Calculated properties

1. inverse spinel O4SnZn2 (No. 91), Cl replacing O, position 8d, fractional coordinates 0.01, 0.26, 0.76, growth limit with the lowest E_form for this defect: r2SCAN with HSE06 band edges formation energy with the Fermi level at midgap 0.12 eV
2. Cd3HgS4 (No. 215), S-on-Cd antisite defect, at the defect's most favorable μ limit: r2SCAN+rVV10 with HSE06 band edges (remark: further charges may be stable) formation energy with the Fermi level at midgap 1.99 eV